First-principles data

formula, symmetry, method, remark, result
Cs2Li3GaO4, Ibam, r2SCAN, -, density 4.70 g/cm³; energy above competing phases -26 meV/atom; cohesive energy 3.95 eV/atom
Ir2TiO7, P2_1/c, r2SCAN+rVV10, -, density 8.66 g/cm³; energy above competing phases 52 meV/atom; cohesive energy 5.57 eV/atom; states at Fermi level 0.26 per eV per atom
YMg3Ga2, Immm, r2SCAN, -, density 3.84 g/cm³; energy above competing phases 41 meV/atom; cohesive energy 2.83 eV/atom; states at Fermi level 0.38 per eV per atom
AgCdZr4, P4/mmm, r2SCAN, -, density 7.411 g/cm³; mean distance to the nearest neighbour 3.084 Å; lattice constant a 3.213 Å; lattice constant c 12.70 Å; mean distance from the Cd site to its 12 nearest neighbours 3.174 Å
WTiCa2O6, P2_1/c, r2SCAN+U, -, density 5.83 g/cm³; energy above competing phases 51 meV/atom
Sn2SrP2, R-3m, r2SCAN, -, density 4.91 g/cm³; energy above competing phases -9 meV/atom; cohesive energy 3.62 eV/atom; states at Fermi level 0.02 per eV per atom
Pt5Ag3Mn, Imm2, PBEsol, -, density 16.36 g/cm³; mean distance to the nearest neighbour 2.734 Å; lattice constant a 3.969 Å; lattice constant b 8.280 Å; lattice constant c 8.363 Å; mean distance from Pt to its 12 nearest neighbours 2.786 Å
amorphous In59Hf30Sn11 oxide, -, r2SCAN+rVV10, a learned potential made the glass, density 7.62 g/cm³